BeLi2P2Zn [P4/nmm, no. 129] | r2SCAN | volume per atom 14.5 Å³/atom